{"compound": "HgCsRbTe", "space_group": "F-43m", "method": "DFT-PBEsol", "volume of the conventional unit cell [Å³]": 644.5, "number of atoms in the cell": 16}
{"compound": "LaPbKCl6", "space_group": "P-6", "method": "r2SCAN+rVV10", "unit cell volume [Å³]": 228.3, "number of atoms in the cell": 9, "volume per atom [Å³]": 25.37}
{"compound": "ZrHf3O8", "space_group": "P-42m", "method": "DFT (LDA)", "volume of the unit cell [Å³]": 127.2, "number of formula units Z": 1, "volume per atom [Å³]": 10.60}
{"compound": "La2MgAg4Al3", "space_group": "P-4m2", "method": "DFT-r2SCAN", "unit cell volume [Å³]": 219.7, "number of atoms in the cell": 10, "volume per atom [Å³]": 21.97}